{"formula": "BaMg5Ag2", "sg": "Immm", "xc": "DFT (r2SCAN)", "formation energy from the elements [eV atom⁻¹]": -0.15}
{"formula": "Hf2Ga2Al", "sg": "Fdd2", "xc": "DFT (r2SCAN)", "formation energy from the elements [eV atom⁻¹]": -0.57}
{"formula": "Fe3GaIn2", "sg": "P4/mmm", "xc": "hybrid DFT (HSE06)", "remark": "doubtful: it includes the strain energy of another functional's geometry", "formation energy from the elements [eV atom⁻¹]": 0.27}
{"formula": "Li2AuSb", "sg": "F-43m", "xc": "DFT (LDA)", "remark": "doubtful: it includes the strain energy of another functional's geometry", "formation energy from the elements [eV atom⁻¹]": -0.57}
{"formula": "ErPtGe", "sg": "Pnma", "xc": "DFT (r2SCAN)", "formation energy from the elements [eV atom⁻¹]": -1.25}
{"formula": "AgZn2AlSe4", "sg": "I-42m", "xc": "DFT (r2SCAN)", "formation energy from the elements [eV atom⁻¹]": -0.79}
{"formula": "Na5AuAs2", "sg": "P63/mmc", "xc": "r2SCAN+rVV10", "formation energy from the elements [eV atom⁻¹]": -0.55}
{"formula": "PtAu4", "sg": "I4/mmm", "xc": "DFT (r2SCAN)", "formation energy from the elements [eV atom⁻¹]": 0.02}
{"formula": "SrPbF6 (strontium hexafluoroplumbate(IV))", "sg": "R-3", "xc": "DFT-PBEsol", "formation energy from the elements [eV atom⁻¹]": -2.72}
{"formula": "KIn2AlCl6", "sg": "P-3m1", "xc": "r2SCAN+rVV10", "formation energy from the elements [eV atom⁻¹]": -1.59}
{"formula": "Sr2TiPd3As4", "sg": "P-4m2", "xc": "hybrid DFT (HSE06)", "formation energy from the elements [eV atom⁻¹]": -0.97}
{"formula": "Hg5S4Se", "sg": "I4/mmm", "xc": "DFT (r2SCAN)", "formation energy from the elements [eV atom⁻¹]": -0.09}
{"formula": "monoclinic thallium gallium selenide", "xc": "r2SCAN+rVV10", "formation energy from the elements [eV atom⁻¹]": -0.67}
{"formula": "PbH3SBr3", "sg": "Cm", "xc": "r2SCAN+rVV10", "formation energy from the elements [eV atom⁻¹]": -0.53}
{"formula": "InAl3P3Sb", "sg": "P3m1", "xc": "RPA@r2SCAN", "formation energy from the elements [eV atom⁻¹]": -0.50}
{"formula": "Cs2NaMnH6", "sg": "P-3m1", "xc": "DFT-PBEsol", "formation energy from the elements [eV atom⁻¹]": -0.16}